Computed values

| Crystal | Space group | Method | Result |
|---|---|---|---|
| CuCo2Ni | P4/mmm | MACE-MPA-0 (machine-learned potential) | conventional cell volume (4 atoms) 44.90 Å³ |
| AgAu | Pmma | PET-OMAD-S (machine-learned potential) | conventional cell volume (4 atoms) 67.22 Å³ |
| Li3TaSe2Te2 | No. 35 | HSE06 | conventional cell volume (Z = 2) 539.8 Å³; volume per atom 33.74 Å³ |
| Li2GaF5 | No. 123 | r2SCAN | conventional cell volume (8 atoms) 107.9 Å³ |
| TaNi2Al5 | No. 139 | r2SCAN | conventional cell volume 219.7 Å³; number of atoms in the cell 16 |
| SrAg2O2 | No. 141 | MACE-MPA-0 (machine-learned potential) | conventional cell volume 352.2 Å³; number of atoms in the cell 20; volume per atom 17.61 Å³ |
| Zn2Hg2SSe2Te | No. 25 | HSE06 | conventional cell volume (8 atoms) 212.9 Å³ |
| lithium hexafluoroniobate | No. 225 | SevenNet-l3i5+D3(BJ) (machine-learned potential) | conventional cell volume 493.1 Å³; number of formula units Z 4 |
| Ti8C6SbAs | P2/m | SCAN+rVV10 | conventional cell volume (16 atoms) 193.3 Å³ |
| GaThN | No. 63 | r2SCAN | conventional cell volume 250.9 Å³; number of formula units Z 4 |
| MgCo2Si4O10F2 | No. 1 | r²SCAN+U+rVV10 | conventional cell volume 223.1 Å³; number of atoms in the cell 19 |
| Tl4AsBi3 | No. 215 | HSE06 | conventional cell volume 304.6 Å³; number of atoms in the cell 8 |
| CuBe2GaSe4 | No. 121 | r2SCAN | conventional cell volume (Z = 2) 310.6 Å³ |
| LaRh3Bi2 | No. 11 | r2SCAN | conventional cell volume (12 atoms) 263.0 Å³ |
| beryllium silicon nitride | No. 29 | HSE06 | conventional cell volume 264.6 Å³; number of atoms in the cell 32 |
| BaCaGeS4 | No. 11 | r²SCAN+rVV10 | conventional cell volume 351.8 Å³; number of formula units Z 2 |
| BiHF2 | No. 123 | PBE | conventional cell volume 89.59 Å³; number of atoms in the cell 4 |
| caesium nickel chloride | No. 221 | r²SCAN+U+rVV10 | conventional cell volume (Z = 1) 118.7 Å³; volume per atom 23.74 Å³ |
| silver hexafluorogermanate | No. 14 | r2SCAN | conventional cell volume 256.1 Å³; number of formula units Z 2 |
| La2NiPtPd4B | No. 107 | r2SCAN | conventional cell volume (Z = 2) 307.0 Å³ |
| Ti2AlC MAX phase | - | r2SCAN | conventional cell volume (Z = 2) 110.9 Å³; volume per atom 13.86 Å³ |
| V6IrGe | No. 200 | r2SCAN | conventional cell volume (8 atoms) 107.0 Å³ |
| TiSSe | No. 156 | PBE+D3(BJ) | conventional cell volume 58.08 Å³; number of atoms in the cell 3; volume per atom 19.36 Å³ |
| ordered GeS0.5Se0.5 | No. 31 | r²SCAN+rVV10 | conventional cell volume 179.9 Å³; number of atoms in the cell 8 |
| lanthanum tungsten nitride | No. 26 | r2SCAN | conventional cell volume (Z = 2) 130.6 Å³; volume per atom 13.06 Å³ |
| Os2HfSn | Fm-3m | r²SCAN+rVV10 | conventional cell volume (Z = 4) 265.0 Å³ |
| Ca2Zn4AlSn3 | C222 | HSEsol | conventional cell volume 434.8 Å³; number of atoms in the cell 20 |
| Cu23Au7Tl2 | No. 139 | r2SCAN | conventional cell volume 903.0 Å³; number of atoms in the cell 64; volume per atom 14.11 Å³ |
| iron(II) orthosilicate | No. 11 | r²SCAN+U | conventional cell volume 148.3 Å³; number of atoms in the cell 14; volume per atom 10.59 Å³ |
| NiAs-type PtSn | P63/mmc | vdW-DF3-opt2 | conventional cell volume (4 atoms) 81.88 Å³; volume per atom 20.47 Å³ |
| CuBe2GaS4 | No. 82 | r2SCAN | conventional cell volume (Z = 2) 261.4 Å³ |
| ordered Al0.5In0.5 | No. 123 | LDA | conventional cell volume 41.27 Å³; number of atoms in the cell 2; volume per atom 20.64 Å³ |